Task: estimate the r²SCAN result for TlAsO3 (P21/c, monoclinic).
Answer: unit cell volume (20 atoms) 355.2 Å³

Task: estimate the PET-OMat-S (machine-learned potential) result for NaLiB2O4 (I-4, tetragonal).
Answer: cell volume 389.9 Å³ and number of formula units Z 6

Task: estimate the rigid-ion Morse (force field) result for SnSiGe2O8 (Immm).
Answer: unit cell volume (24 atoms) 235.4 Å³ and volume per atom 9.809 Å³

Task: estimate the r²SCAN result for Cd3MgS3Se (R3m).
Answer: volume of the unit cell (hexagonal axes) 612.7 Å³ and number of formula units Z 3

Q: What does HSEsol give for HgBeTe2 (I-42d)?
A: The unit cell volume (Z = 4) is 433.8 Å³.

Q: What does vdW-DF-cx give for HfSiC2 (P3m1, trigonal)?
A: The unit cell volume is 52.88 Å³ and the number of atoms in the cell is 4.

Q: What does rev-vdW-DF2 give for Fe7Co2 (P-3m1)?
A: The unit cell volume is 101.7 Å³, the number of formula units Z is 1 and the volume per atom is 11.30 Å³.

Q: What does r²SCAN+rVV10 give for Ag3SbTe4 (I-42m, tetragonal)?
A: The volume of the conventional unit cell is 520.6 Å³ and the number of atoms in the cell is 16.

Task: estimate the PBEsol result for Co4Al2InGe (Pmmm, orthorhombic).
Answer: cell volume 98.10 Å³ and number of formula units Z 1

Task: estimate the r²SCAN+rVV10 result for GaPSeS3 (P21/c, monoclinic).
Answer: volume of the conventional unit cell 576.7 Å³, number of atoms in the cell 24 and volume per atom 24.03 Å³

Q: What does r²SCAN+rVV10 give for Sr2GeS4 (Pnma, orthorhombic)?
A: The unit cell volume (28 atoms) is 795.8 Å³.

Task: estimate the r²SCAN result for Cu2CdSnTeSe3 (Cm, monoclinic).
Answer: unit cell volume (16 atoms) 414.2 Å³

Task: estimate the r²SCAN result for Ba2PCl (R-3m, rhombohedral).
Answer: cell volume V (hexagonal axes, Z = 3) 426.8 Å³ and volume per atom 35.57 Å³

Q: What does MACE-MPA-0 (machine-learned potential) give for Cd3HgMg2O6 (P1)?
A: The conventional cell volume is 185.3 Å³ and the number of formula units Z is 1.

Task: estimate the WC result for MgCd2S3 (P-3m1, trigonal).
Answer: volume of the unit cell (Z = 1) 114.7 Å³ and volume per atom 19.11 Å³

Q: What does vdW-DF-cx give for 2H-LiNbSe2 (P63/mmc, hexagonal)?
A: The cell volume V (8 atoms) is 142.9 Å³.